Computed values

| formula | space group | system | observed | functional | remark | result |
|---|---|---|---|---|---|---|
| rock-salt CsCl | Fm3̄m | - | CsCl (Pm-3m): shear modulus = 10.1 GPa (298 K, Hill average of single-crystal elastic constants, ultrasonic); CsCl (cubic, Pm-3m): Young's modulus = 25 GPa (293 K, polycrystal average from single-crystal data) | LDA | - | Voigt–Reuss–Hill shear modulus 7.53 GPa; VRH Young's modulus 20.02 GPa; elastic constant C11 47.33 GPa; elastic constant C12 5.64 GPa; elastic constant C44 3.18 GPa |
| triclinic CsSb₃O₄I₂ | P1 | wavelength: 1064 | - | at 1064 nm, r²SCAN carried to HSE06's gap by Miller's rule | - | largest effective NLO coefficient among phase-matching directions at 1064 nm 14.70 pm/V; phase-matched second-harmonic figure of merit d_eff²/n³ at a fundamental wavelength of 1064 nm 20.92 pm²/V²; powder SHG coefficient at 1064 nm 14.86 pm/V; largest nonlinear optical coefficient d at 1064 nm with all waves polarised in the same direction 23.73 pm/V |
| cubic YCdPb | F4̄3m | - | - | PBEsol | - | lowest q = 0 optical phonon frequency ν_opt (minus sign if imaginary) 101.5 1/cm |
| PdBr2 | C2/c | - | PdBr2 (P21/c): formation enthalpy = -104.2 kJ/mol (298 K) | r²SCAN+rVV10 | - | E_form -0.38 eV/atom |
| monoclinic RbNbMoO₆ | Cc | - | - | r2SCAN | - | high-frequency dielectric constant ε∞ 4.41; lowest optical phonon frequency 47 1/cm; maximum phonon frequency ω_max at Γ (with NAC) 956 1/cm; highest principal index of refraction 2.15; maximum principal value of the molybdenum Born effective charge tensor 9.51 e |
| rutile SnO2 | P42/mnm | +1.5% biaxial strain in the (001) plane | - | PET-MAD-S 1.6 (machine-learned potential) | - | total energy per atom referenced to zero strain 5.199 meV per atom; mean biaxial stress (tension positive) 4.467 GPa |
| SrCo2O6 | P-31m | - | - | r2SCAN | - | crystal density 4.57 g/cc; cohesive energy (E_coh) 4.57 eV/atom; electronic density of states at the Fermi level N(EF) 0.49 per eV per atom |
| trigonal Ag₃FeCl₆ | P3̄1m | - | - | r²SCAN+rVV10 | - | site magnetic moment (max.) 3.90 μ_B; magnetization 0.00 T; energy by which FM order is favored over the best competing order -13.7 meV per magnetic atom |
| tetragonal NaGaGeO₄ | I4̄ | - | - | HSE06 | - | theoretical Eg 5.23 eV |
| ScGaS3 | P3m1 | sheet, 3 layers | - | PET-OMAD-S+D3(BJ) (machine-learned potential) | - | cleavage energy 0.71 J/m^2 |
| hexagonal Mn₃Sn₂Ge | P6/mmm | - | - | r2SCAN | - | crystal density 7.29 g/cc |
| Ca4HgO5 | R-3m | temperature: 300 | - | Boltzmann equation in PET-MAD, on a structure that the potential relaxed and DFT didn't | - | orientationally averaged κph at T = 300 K from the BTE with MLIP force constants 8.02 W m⁻¹ K⁻¹; BTE-calculated κ_latt in the direction of easiest heat flow at 300 K (ML interatomic potential) 9.90 W m⁻¹ K⁻¹; smallest principal value of the MLIP-based BTE lattice thermal conductivity tensor at 300 K 4.27 W m⁻¹ K⁻¹; lattice thermal conductivity anisotropy ratio κ_max/κ_min at 300 K (BTE, machine-learned potential) 2.32; mean lattice contribution to the thermal conductivity at 300 K with all elements monoisotopic (Boltzmann equation, machine-learnt potential) 8.16 W m⁻¹ K⁻¹; avg. phonon linewidth/frequency (300 K, BTE, ML potential) 2.0 % |
| Bi₂InSbTe₆ | - | point defect Sb_Te⁰ (next to 2 Bi and 1 Sb) in a sheet, 20-site supercell | - | PBE | - | theoretical max. energy gap near EF 0.646 eV; theoretical HOMO-LUMO gap 0.000 eV |
| orthorhombic Na₄CuAuSb₂ | Pnnm | - | - | HSE06 | - | theoretical direct gap Eg^dir 0.91 eV |
| CsVF3 | P63/mmc | - | - | r²SCAN+U | - | E_form -3.02 eV/atom |
| orthorhombic TaCrN₂ | Imm2 | - | - | PBEsol | - | magnetic moment per atom 0.05 μ_B/atom |
| monoclinic LiMnO₂ | C2/m | - | LiMnO2 (orthorhombic, Pmmn): density = 4.2 g/cm³ | r²SCAN+U | - | crystal density 4.22 g/cc |
| monoclinic Rb₃TlO₃ | C2/m | - | - | r²SCAN+rVV10 | - | crystal density 5.46 g/cc; signed distance to the hull of all other phases (positive above) 7 meV per atom; cohesive energy (E_coh) 3.16 eV/atom |
| triclinic RbSbBrF₃ | P1̄ | - | - | r²SCAN, with polar phonons by Feynman's polaron | - | electron large-polaron effective mass 4.393 m₀ |
| Rb2PtTe2 | Immm | - | - | r²SCAN+rVV10 | - | crystal density 6.01 g/cc; signed distance to the hull of all other phases (positive above) -53 meV per atom; cohesive energy (E_coh) 3.50 eV/atom |
| tetragonal HfNiBe | P4/nmm | - | - | r2SCAN | - | E_form -0.36 eV/atom |
| CaMgHg2 | Fm-3m | - | - | r2SCAN | - | magnetic moment per atom 0.00 μ_B/atom |
| tetragonal Ti₂RhH₂ | I4/mmm | - | - | r2SCAN | the magnetic order is undecided | site magnetic moment (max.) 0.16 μ_B; magnetization 0.15 T; Fermi-level spin polarization magnitude 24 %; energy by which FM order is favored over the best competing order 3.3 meV per magnetic atom |
| Ce12Ni2Sn3 | I4/mmm | - | - | r2SCAN | - | magnetic moment per atom 0.98 μ_B/atom |